DFT-r2SCAN run on W2RuIr9 (space group P4/mmm) finished: ΔE_hull = 54 meV atom⁻¹, energy of cohesion = 7.40 eV atom⁻¹, total density of states (TDOS) at EF = 0.76 per eV per atom, γ_band = 21.5 mJ/(mol K²), crystallographic density Dx = 21.2 g/cc, energy of formation including the spin-orbit interaction = -0.203 eV atom⁻¹
PBEsol+DMFT run on tetragonal TaRhAu (space group No. 107), under biaxial strain of -3.6% in the (001) plane finished: Sommerfeld coefficient = 4.254 mJ/(mol K²)
r2SCAN+rVV10, harmonic, at constant volume run on tetragonal Ga2SnTe (space group No. 122) finished: harmonic heat capacity CV at 298 K (r2SCAN) = 95.6 J/(mol K)
PBEsol+DMFT run on trigonal HfNbN2 (space group No. 164) finished: Sommerfeld coefficient = 3.004 mJ/(mol K²)
DFT-r2SCAN run on tetragonal Pd5AuIn2 (space group No. 139) finished: ΔE_hull = 13 meV atom⁻¹, energy of cohesion = 4.07 eV atom⁻¹, total density of states (TDOS) at EF = 0.34 per eV per atom, γ_band = 6.48 mJ/(mol K²), crystallographic density Dx = 12.19 g/cc, energy of formation including the spin-orbit interaction = -0.477 eV atom⁻¹
PBEsol+DMFT run on tetragonal BaFeP (space group No. 129), (100) surface plane, 5.7 Å thick layer finished: Sommerfeld coefficient = 71.01 mJ/(mol K²)
PBEsol+DMFT run on orthorhombic MnB4 (space group No. 71), under biaxial strain of +1.2% in the (100) plane finished: Sommerfeld coefficient = 9.465 mJ/(mol K²)
r2SCAN+rVV10 run on (B2O3)0.361(SiO2)0.639 glass (remark: a learned potential made the glass) finished: phonon contribution to the entropy at 300 K = 1.67 k_B per atom, phonon zero-point energy = 118 meV atom⁻¹